Formula & Symmetry & Theory & Result \\
\hline
hexagonal Sn$_6$Fe$_6$Tm & P6/mmm & DFT (r2SCAN) & 5d-projected local density of states at the Fermi level per eV per thulium atom 0.71; 3d-projected local density of states at the Fermi level per eV per iron atom 0.54; 5s-projected local density of states at the Fermi level per eV per tin atom 0.038; 5p-projected local density of states at the Fermi level per eV per tin atom 0.17 \\
tetragonal RuCo$_2$HfB & P4/mmm & DFT (r2SCAN) & 5d-projected local density of states at the Fermi level per eV per hafnium atom 0.065; 3d-projected local density of states at the Fermi level per eV per cobalt atom 0.61; 4d-projected local density of states at the Fermi level per eV per ruthenium atom 0.43; 2p-projected local density of states at the Fermi level per eV per boron atom 0.039 \\
BaIrCu2 & R3m & DFT (r2SCAN) & 5d-projected local density of states at the Fermi level per eV per barium atom 0.18; 5d-projected local density of states at the Fermi level per eV per iridium atom 0.71; 3d-projected local density of states at the Fermi level per eV per copper atom 0.19 \\
tetragonal ZnTi$_3$ & I4/mmm & DFT (r2SCAN) & 3d-projected local density of states at the Fermi level per eV per titanium atom 0.97; 3d-projected local density of states at the Fermi level per eV per zinc atom 0.017 \\
tetragonal Al$_8$Cr$_4$Yb & I4/mmm & DFT (r2SCAN) & 5d-projected local density of states at the Fermi level per eV per ytterbium atom 0.20; 4f-projected local density of states at the Fermi level per eV per ytterbium atom 2.19; 3d-projected local density of states at the Fermi level per eV per chromium atom 0.28; 3p-projected local density of states at the Fermi level per eV per aluminum atom 0.13 \\
BaMnSe3 & P21/m & r2SCAN+rVV10 & 5d-projected local density of states at the Fermi level per eV per barium atom 0.058; 3d-projected local density of states at the Fermi level per eV per manganese atom 0.24; 4p-projected local density of states at the Fermi level per eV per selenium atom 0.38 \\
tetragonal Al$_6$Y & P4/nbm & DFT (r2SCAN) & 4d-projected local density of states at the Fermi level per eV per yttrium atom 0.32; 3p-projected local density of states at the Fermi level per eV per aluminum atom 0.13 \\
orthorhombic PtRh$_2$Mo & Amm2 & DFT (r2SCAN) & 4d-projected local density of states at the Fermi level per eV per molybdenum atom 0.86; 4d-projected local density of states at the Fermi level per eV per rhodium atom 0.95; 5d-projected local density of states at the Fermi level per eV per platinum atom 0.58 \\
orthorhombic Ga$_2$Ir$_3$La$_3$ & Cmcm & DFT (r2SCAN) & 5d-projected local density of states at the Fermi level per eV per lanthanum atom 0.50; 4f-projected local density of states at the Fermi level per eV per lanthanum atom 0.071; 5d-projected local density of states at the Fermi level per eV per iridium atom 0.34; 4s-projected local density of states at the Fermi level per eV per gallium atom 0.046; 4p-projected local density of states at the Fermi level per eV per gallium atom 0.28 \\
NbW3Be8 & P3m1 & DFT (r2SCAN) & 4d-projected local density of states at the Fermi level per eV per niobium atom 0.50; 5d-projected local density of states at the Fermi level per eV per tungsten atom 0.42 \\
tetragonal AuRh$_2$Ta & P4/mmm & DFT (r2SCAN) & 5d-projected local density of states at the Fermi level per eV per tantalum atom 0.20; 4d-projected local density of states at the Fermi level per eV per rhodium atom 0.079; 5d-projected local density of states at the Fermi level per eV per gold atom 0.031 \\
orthorhombic Mg$_5$Ca$_6$Sr & Cmmm & DFT (r2SCAN) & 4d-projected local density of states at the Fermi level per eV per strontium atom 0.95; 3d-projected local density of states at the Fermi level per eV per calcium atom 0.81 \\
Ti2MnIr2CuGa2 & P-4m2 & DFT (r2SCAN) & 3d-projected local density of states at the Fermi level per eV per titanium atom 0.47; 3d-projected local density of states at the Fermi level per eV per manganese atom 0.45; 5d-projected local density of states at the Fermi level per eV per iridium atom 0.18; 3d-projected local density of states at the Fermi level per eV per copper atom 0.11; 4s-projected local density of states at the Fermi level per eV per gallium atom 0.013; 4p-projected local density of states at the Fermi level per eV per gallium atom 0.14 \\
tetragonal CuPd$_3$Sr$_2$Si$_4$ & P$\bar{4}$m2 & DFT (r2SCAN) & 4d-projected local density of states at the Fermi level per eV per strontium atom 0.44; 4d-projected local density of states at the Fermi level per eV per palladium atom 0.22; 3d-projected local density of states at the Fermi level per eV per copper atom 0.16; 3p-projected local density of states at the Fermi level per eV per silicon atom 0.50 \\
tetragonal SnAu$_2$Mg$_2$ & P4/mbm & DFT (r2SCAN) & 5d-projected local density of states at the Fermi level per eV per gold atom 0.041; 5s-projected local density of states at the Fermi level per eV per tin atom 0.059; 5p-projected local density of states at the Fermi level per eV per tin atom 0.45 \\
Ti4PdBi & C2/m & DFT (r2SCAN) & 3d-projected local density of states at the Fermi level per eV per titanium atom 1.07; 4d-projected local density of states at the Fermi level per eV per palladium atom 0.34; 6s-projected local density of states at the Fermi level per eV per bismuth atom 0.023; 6p-projected local density of states at the Fermi level per eV per bismuth atom 0.10 \\
orthorhombic Bi$_2$SnIn$_5$ & Pbam & r2SCAN+rVV10 & 5s-projected local density of states at the Fermi level per eV per indium atom 0.13; 5p-projected local density of states at the Fermi level per eV per indium atom 0.25; 5s-projected local density of states at the Fermi level per eV per tin atom 0.072; 5p-projected local density of states at the Fermi level per eV per tin atom 0.39; 6s-projected local density of states at the Fermi level per eV per bismuth atom 0.040; 6p-projected local density of states at the Fermi level per eV per bismuth atom 0.47 \\
monoclinic Ni$_7$Ge$_8$ & P2/m & DFT (r2SCAN) & 3d-projected local density of states at the Fermi level per eV per nickel atom 0.37; 4s-projected local density of states at the Fermi level per eV per germanium atom 0.041; 4p-projected local density of states at the Fermi level per eV per germanium atom 0.23 \\
monoclinic Pt$_3$Rh$_4$Ni$_2$ & C2/m & DFT (r2SCAN) & 3d-projected local density of states at the Fermi level per eV per nickel atom 1.10; 4d-projected local density of states at the Fermi level per eV per rhodium atom 1.26; 5d-projected local density of states at the Fermi level per eV per platinum atom 0.85 \\
rhombohedral ZnAg$_2$Ba & R$\bar{3}$m & DFT (r2SCAN) & 5d-projected local density of states at the Fermi level per eV per barium atom 0.77; 4d-projected local density of states at the Fermi level per eV per silver atom 0.038; 3d-projected local density of states at the Fermi level per eV per zinc atom 0.005 \\
CoN2Se2 & C2/m & r2SCAN+rVV10 & 3d-projected local density of states at the Fermi level per eV per cobalt atom 1.00; 2p-projected local density of states at the Fermi level per eV per nitrogen atom 0.003; 4p-projected local density of states at the Fermi level per eV per selenium atom 0.48 \\
tetragonal Rh$_5$Mg$_2$ScP$_2$ & P4/mbm & DFT (r2SCAN) & 3d-projected local density of states at the Fermi level per eV per scandium atom 0.40; 4d-projected local density of states at the Fermi level per eV per rhodium atom 0.31; 3p-projected local density of states at the Fermi level per eV per phosphorus atom 0.23 \\
orthorhombic Pt$_2$Pd$_3$Fe$_3$ & Cmmm & DFT (r2SCAN) & 3d-projected local density of states at the Fermi level per eV per iron atom 0.63; 4d-projected local density of states at the Fermi level per eV per palladium atom 0.27; 5d-projected local density of states at the Fermi level per eV per platinum atom 0.25 \\
orthorhombic Mo$_6$V$_5$Ta & Immm & DFT (r2SCAN) & 5d-projected local density of states at the Fermi level per eV per tantalum atom 0.37; 3d-projected local density of states at the Fermi level per eV per vanadium atom 0.59; 4d-projected local density of states at the Fermi level per eV per molybdenum atom 0.47 \\
IrAg2Ga8 & C2/m & DFT (r2SCAN) & 5d-projected local density of states at the Fermi level per eV per iridium atom 0.25; 4d-projected local density of states at the Fermi level per eV per silver atom 0.051; 4s-projected local density of states at the Fermi level per eV per gallium atom 0.058; 4p-projected local density of states at the Fermi level per eV per gallium atom 0.20 \\
monoclinic NiZr$_2$GeSi & C2/m & DFT (r2SCAN) & 4d-projected local density of states at the Fermi level per eV per zirconium atom 1.01; 3d-projected local density of states at the Fermi level per eV per nickel atom 0.54; 4s-projected local density of states at the Fermi level per eV per germanium atom 0.012; 4p-projected local density of states at the Fermi level per eV per germanium atom 0.16; 3p-projected local density of states at the Fermi level per eV per silicon atom 0.14 \\
trigonal Ga$_2$Au$_2$ScSr & P$\bar{3}$m1 & DFT (r2SCAN) & 4d-projected local density of states at the Fermi level per eV per strontium atom 0.41; 3d-projected local density of states at the Fermi level per eV per scandium atom 0.70; 5d-projected local density of states at the Fermi level per eV per gold atom 0.094; 4s-projected local density of states at the Fermi level per eV per gallium atom 0.013; 4p-projected local density of states at the Fermi level per eV per gallium atom 0.52 \\
rhombohedral Ga$_{12}$InZn$_6$ & R$\bar{3}$m & DFT (r2SCAN) & 3d-projected local density of states at the Fermi level per eV per zinc atom 0.015; 5s-projected local density of states at the Fermi level per eV per indium atom 0.11; 5p-projected local density of states at the Fermi level per eV per indium atom 0.41; 4s-projected local density of states at the Fermi level per eV per gallium atom 0.092; 4p-projected local density of states at the Fermi level per eV per gallium atom 0.37 \\
orthorhombic NiZr$_3$O & Cmcm & DFT (r2SCAN) & 4d-projected local density of states at the Fermi level per eV per zirconium atom 0.75; 3d-projected local density of states at the Fermi level per eV per nickel atom 0.48; 2p-projected local density of states at the Fermi level per eV per oxygen atom 0.042 \\
orthorhombic Pt$_2$ScSi & Cmcm & DFT (r2SCAN) & 3d-projected local density of states at the Fermi level per eV per scandium atom 0.31; 5d-projected local density of states at the Fermi level per eV per platinum atom 0.12; 3p-projected local density of states at the Fermi level per eV per silicon atom 0.26 \\
monoclinic MoTe$_2$ & C2/m & r2SCAN+rVV10 & 4d-projected local density of states at the Fermi level per eV per molybdenum atom 0.26; 5s-projected local density of states at the Fermi level per eV per tellurium atom 0.002; 5p-projected local density of states at the Fermi level per eV per tellurium atom 0.21 \\
rhombohedral Zn$_7$Pd$_2$Hf$_3$ & R$\bar{3}$m & DFT (r2SCAN) & 5d-projected local density of states at the Fermi level per eV per hafnium atom 1.23; 4d-projected local density of states at the Fermi level per eV per palladium atom 0.21; 3d-projected local density of states at the Fermi level per eV per zinc atom 0.017 \\